Crystal  Symmetry  Theory  Remark  Result
Ba2Pt4In3  Cmce  r2SCAN  -  cell volume V (36 atoms) 823.7 Å³
HfPt6Ge6  P6/mmm  r2SCAN  -  cell volume V (13 atoms) 217.5 Å³; volume per atom 16.73 Å³
Nb8Ta3W  C2/m  r2SCAN  -  cell volume V 427.2 Å³; number of atoms in the cell 24; volume per atom 17.80 Å³
NaCa2  P-3m1  r2SCAN  -  cell volume V (Z = 1) 127.4 Å³; volume per atom 42.45 Å³
PbHfN2  P4/nmm  PET-OMat-S (machine-learned potential)  -  cell volume V 131.4 Å³; number of atoms in the cell 8; volume per atom 16.43 Å³
In4Al4P6SbAs  Cm  PET-MAD-S 1.6 (machine-learned potential)  -  cell volume V 777.8 Å³; number of formula units Z 2
HfZrCo2Cd  C2  PBEsol  -  cell volume V 162.3 Å³; number of atoms in the cell 10; volume per atom 16.23 Å³
CdPO3  R-3  r2SCAN+rVV10  -  cell volume V (hexagonal axes) 392.4 Å³; number of atoms in the cell 30
Y2CoSe2F4  Cm  r2SCAN+rVV10  -  cell volume V 2259 Å³; number of formula units Z 16
La3CuGeSe7  P63  BLYP  -  cell volume V (24 atoms) 673.9 Å³
Li2Sn5  P4/mbm  PBE  -  cell volume V 342.9 Å³; number of atoms in the cell 14
MgCu2SiSeTe3  Cm  r2SCAN  -  cell volume V (16 atoms) 419.7 Å³
V6GaN  R-3  PBEsol  -  cell volume V (hexagonal axes) 295.2 Å³; number of formula units Z 3; volume per atom 12.30 Å³
fcc Ar  -  HSE06+D3  doubtful: two programs disagree under rVV10  cell volume V (4 atoms) 170.2 Å³; volume per atom 42.54 Å³
NbNiSi  P-62m  r2SCAN  -  cell volume V 121.1 Å³; number of atoms in the cell 9
MoPd7  I4/mmm  r2SCAN  -  cell volume V 238.3 Å³; number of formula units Z 2
Rb2WClI2Br3  Fmm2  PET-MAD-S 1.6 (machine-learned potential)  -  cell volume V 1236 Å³; number of formula units Z 4
AgGaTe2  I-42d  LDA  -  cell volume V (Z = 4) 464.2 Å³; volume per atom 29.01 Å³
A15 V3Ge  Pm-3n  PBE  -  cell volume V 108.0 Å³; number of formula units Z 2; volume per atom 13.50 Å³
Li2TiN2  P-3m1  PBEsol  -  cell volume V (Z = 1) 43.26 Å³
Ti2NiPtSi2  P-4m2  PBE  -  cell volume V (6 atoms) 94.74 Å³
Na2AlInH8  Amm2  r2SCAN+D3(BJ)-ATM  -  cell volume V 327.7 Å³; number of atoms in the cell 24
CsAuBr2  P4/nmm  r2SCAN  -  cell volume V 281.5 Å³; number of atoms in the cell 8
La2ZnFeO6  C2/m  r2SCAN  -  cell volume V (Z = 2) 240.8 Å³